{"formula": "BeF₂(10-10) [P3₁21]/Al₂O₃(01-12) [R-3c] heterojunction", "xc": "r2SCAN+rVV10 with HSE06 band edges", "valence offset (film less substrate) [eV]": -3.09, "conduction offset (film less substrate) [eV]": -0.222}
{"formula": "P-4m2 InGaP2(112) [zincblende (110)] on F-43m AlP(110)", "xc": "DFT-HSE06", "remark": "not checked against measurements", "valence offset (film less substrate) [eV]": 0.69, "conduction offset (film less substrate) [eV]": 0.22}
{"formula": "YVO₄(100) [I4₁/amd]/CaCrO₄(100) [I4₁/amd] heterojunction", "xc": "r2SCAN+rVV10 with HSE06 band edges", "valence offset (film less substrate) [eV]": 0.350, "conduction offset (film less substrate) [eV]": 1.24}
{"formula": "K₂S(110) [Fm-3m]/As₂Se₃(010) [P2₁/c] heterojunction", "xc": "r2SCAN+rVV10 with HSE06 band edges", "valence offset (film less substrate) [eV]": -0.511, "conduction offset (film less substrate) [eV]": 0.880}
{"formula": "AlN(11-20) [P6₃mc]/Na₂PtO₂(001) [Immm] heterojunction, lattice match 3", "xc": "r2SCAN+rVV10 with HSE06 band edges", "valence offset (film less substrate) [eV]": -0.651, "conduction offset (film less substrate) [eV]": 1.80}
{"formula": "Pb₂O₃(10-2) [P2₁/c]/Mg₂PN₃(100) [Cmc2₁] heterojunction", "xc": "r2SCAN+rVV10 with HSE06 band edges", "valence offset (film less substrate) [eV]": -0.87, "conduction offset (film less substrate) [eV]": -4.03}
{"formula": "Pm-3m BaZrO3(100) on Fm-3m SrTe(100)", "xc": "r2SCAN+rVV10 with HSE06 band edges", "valence offset (film less substrate) [eV]": -2.85, "conduction offset (film less substrate) [eV]": -0.37}
{"formula": "CuI(100) [F-43m]/PbZrO₃(001) [Pbam] heterojunction", "xc": "r2SCAN+rVV10 with HSE06 band edges", "valence offset (film less substrate) [eV]": 1.05, "conduction offset (film less substrate) [eV]": 0.0705}
{"formula": "F-43m InAs(100) on P42/nmc HgI2(001)", "xc": "r2SCAN+rVV10 with HSE06 band edges", "valence offset (film less substrate) [eV]": 1.76, "conduction offset (film less substrate) [eV]": 0.28}
{"formula": "R-3c AlF3(01-12) on I4/mmm Ba2HfS4(001)", "xc": "r2SCAN+rVV10 with HSE06 band edges", "valence offset (film less substrate) [eV]": -5.34, "conduction offset (film less substrate) [eV]": 3.78}
{"formula": "Ba₂ZnO₃(001) [C2/c]/VFeSb(100) [F-43m] heterojunction", "xc": "r2SCAN+rVV10 with HSE06 band edges", "valence offset (film less substrate) [eV]": -2.46, "conduction offset (film less substrate) [eV]": 0.56}
{"formula": "BAs(110) [F-43m]/PdS(110) [P4₂/m] heterojunction", "xc": "r2SCAN+rVV10 with HSE06 band edges", "valence offset (film less substrate) [eV]": 0.737, "conduction offset (film less substrate) [eV]": 1.61}
{"formula": "InAs(110) [F-43m]/AlSb(110) [F-43m] heterojunction", "xc": "DFT-HSE06", "valence offset (film less substrate) [eV]": -0.26, "lab value": "the interface of AlSb with InAs: valence band offset 0.18 eV (AlSb's edge is the higher, (001) face)"}
{"formula": "C2/m As2Te3(001) on Pnma Li3PO4(100)", "xc": "r2SCAN+rVV10 with HSE06 band edges", "valence offset (film less substrate) [eV]": 2.79, "conduction offset (film less substrate) [eV]": -4.50}
{"formula": "I-42d AgInS2(110) on F-43m GaAs(110)", "xc": "r2SCAN+rVV10", "remark": "not checked against measurements", "valence offset (film less substrate) [eV]": -0.66, "conduction offset (film less substrate) [eV]": -0.79}
{"formula": "InSe(0001) [P-6m2]/Ge(111) [Fd-3m] heterojunction", "xc": "r2SCAN+rVV10 with HSE06 band edges", "valence offset (film less substrate) [eV]": -0.84, "conduction offset (film less substrate) [eV]": -0.41}
{"formula": "HfZrO₄(101) [P-1] [baddeleyite (-101)]/ZnTe(110) [F-43m] heterojunction", "xc": "r2SCAN+rVV10 with HSE06 band edges", "valence offset (film less substrate) [eV]": -2.60, "conduction offset (film less substrate) [eV]": 0.74}
{"formula": "Ga₂O₃(100) [C2/m]/InP(100) [F-43m] heterojunction", "xc": "r2SCAN+rVV10 with HSE06 band edges", "valence offset (film less substrate) [eV]": -3.11, "conduction offset (film less substrate) [eV]": -0.327}
{"formula": "CrN(100) [Fm-3m]/RbCl(100) [Fm-3m] heterojunction", "xc": "r2SCAN+rVV10 with HSE06 band edges", "valence offset (film less substrate) [eV]": 3.06, "conduction offset (film less substrate) [eV]": -1.62}
{"formula": "CaNb₂O₄(100) [Pbcm]/CuAlTe₂(001) [I-42d] heterojunction", "xc": "r2SCAN+rVV10 with HSE06 band edges", "valence offset (film less substrate) [eV]": 0.265, "conduction offset (film less substrate) [eV]": 0.247}
{"formula": "CdSe(11-20) [P6₃mc]/Sr₂ZnN₂(110) [I4/mmm] heterojunction", "xc": "r2SCAN+rVV10 with HSE06 band edges", "valence offset (film less substrate) [eV]": -0.22, "conduction offset (film less substrate) [eV]": -0.39}
{"formula": "InGaN₂(010) [Pmc2₁] [wurtzite (10-10)]/Nb₂O₅(100) [C2/c] heterojunction", "xc": "r2SCAN+rVV10 with HSE06 band edges", "valence offset (film less substrate) [eV]": 1.75, "conduction offset (film less substrate) [eV]": -0.76}
{"formula": "F-43m CuI(110) on I-42d CuInSe2(110)", "xc": "r2SCAN+rVV10 with HSE06 band edges", "remark": "not checked against measurements", "valence offset (film less substrate) [eV]": -0.03, "conduction offset (film less substrate) [eV]": 1.78}
{"formula": "P-3m1 SrMg2As2(0001) on Cmcm BaZnOS(001)", "xc": "r2SCAN+rVV10 with HSE06 band edges", "valence offset (film less substrate) [eV]": 0.220, "conduction offset (film less substrate) [eV]": -1.30}